Calculated properties

Q: What does RPBE give for α-Ti₃SiC₂?
A: The total magnetization per formula unit is 0.00 μB.

Q: What does r2SCAN+U+rVV10 give for RbCoInCl6 in C2?
A: The total magnetization per formula unit is 3.00 μB.

Q: What does DFT-r2SCAN give for Ga1 Ir1 Ru1 V1 in F-43m?
A: The total magnetization per formula unit is 1.0 μB.

Q: What does DFT-r2SCAN give for P1 Te2 Zr2 in R-3m?
A: The total magnetization per formula unit is 0.00 μB.

Task: estimate the r2SCAN+D4 result for Sb4SiTe7 in P-3m1.
Answer: total magnetization per formula unit 0.00 μB

Q: What does r2SCAN+rVV10 give for Cl6 Cs2 Ga1 Np1 in Fm-3m?
A: The total magnetization per formula unit is 0.00 μB.

Task: estimate the r2SCAN+rVV10 result for Cl6 Pd1 Zr1 in C2/c.
Answer: total magnetization per formula unit 0.00 μB

Q: What does mBEEF give for FeNi5 in Cmmm?
A: The total magnetization per formula unit is 6.58 μB.

Q: What does DFT-r2SCAN give for Sr2HfO4 in Pbca?
A: The total magnetization per formula unit is 0.00 μB.

Task: estimate the DFT-r2SCAN result for Li2 Mo2 N4 Zn1 in P6₃mc.
Answer: total magnetization per formula unit 0.00 μB

Task: estimate the DFT-r2SCAN result for Al1 Co2 Ge1 in Fm-3m.
Answer: total magnetization per formula unit 1.34 μB

Task: estimate the r2SCAN+rVV10 result for Fe2 S5 Sb1 Sc1 in P-1.
Answer: total magnetization per formula unit 0.25 μB

Task: estimate the PBE+U result for Fe1 O3 Zr1 in R-3.
Answer: total magnetization per formula unit 0.00 μB

Q: What does OFR2 give for FeAuPdMn in I-4m2 (remark: another spin order may be lower)?
A: The total magnetization per formula unit is 0.93 μB.

Task: estimate the DFT-r2SCAN result for ZrNi3P2 in C2/m.
Answer: total magnetization per formula unit 0.00 μB

Q: What does r2SCAN+rVV10 give for Pd2 Se3 Sn1 Te3 in R3?
A: The total magnetization per formula unit is 0.00 μB.

Q: What does DFT-r2SCAN give for MgZn2O3 in I4/mmm?
A: The total magnetization per formula unit is 0.00 μB.

Task: estimate the DFT-r2SCAN result for Fe7CoRh6 in R-3.
Answer: total magnetization per formula unit 30.49 μB

Task: estimate the DFT-r2SCAN result for In2 Mg1 Sr8 in Immm.
Answer: total magnetization per formula unit 0.68 μB

Q: What does DFT-r2SCAN give for Fe1 Ni1 Ru1 V1 in Pmmm?
A: The total magnetization per formula unit is 2.46 μB.

Task: estimate the DFT-r2SCAN result for Ba1 O3 Os1 in P6₃/mmc.
Answer: total magnetization per formula unit 0.00 μB

Q: What does DFT-r2SCAN give for C2 N4 Sr1 Zn1 in I-42d?
A: The total magnetization per formula unit is 0.00 μB.

Task: estimate the r2SCANh result for Ag16 Cu8 P8 S31 Se1 in P1.
Answer: total magnetization per formula unit 0.00 μB

Q: What does DFT-r2SCAN give for H4 Ni3 in Pm-3m?
A: The total magnetization per formula unit is 0.00 μB.